formula, symmetry, case, functional, Sn Mössbauer isomer shift with respect to CaSnO3 or SnO2 [mm/s], Sn quadrupole splitting [mm/s], V_zz at the Sn nucleus [×10²¹ V/m²], η_Q(Sn)
hexagonal Ag6SnBi, "P-6m2, No. 187", tin-119 Mössbauer spectra, r²SCAN, 2.21, 0.04, -0.46, 0.00